First-principles data

| Compound | Symmetry | System | Theory | Result |
|---|---|---|---|---|
| orthorhombic Mg2Ir3Sn | Cmmm, No. 65 | - | r2SCAN | NN Mg–Ir separation 2.69 Å; NN Ir–Sn separation 2.70 Å |
| trigonal ordered MoS0.5Se1.5 | P3m1, No. 156 | (0001) biaxial strain, ε∥ = +3%, ε⊥ = 0 | HSE06@PBE | theoretical band-gap energy 0.75 eV |
| orthorhombic Y3Ni2Rh2Si4 | Immm, No. 71 | - | r2SCAN | ρ × λ (worst axis) 30.3 ×10⁻¹⁶ Ω m² |
| AlSb/In0.125Al0.6875Ga0.1875Sb on GaSb(001) | - | - | HSE06 + spin-orbit coupling | electron barrier from AlSb into In0.125Al0.6875Ga0.1875Sb -0.005 eV; hole barrier from AlSb into In0.125Al0.6875Ga0.1875Sb -0.186 eV; theoretical energy gap of AlSb 1.456 eV; theoretical energy gap of In0.125Al0.6875Ga0.1875Sb 1.266 eV |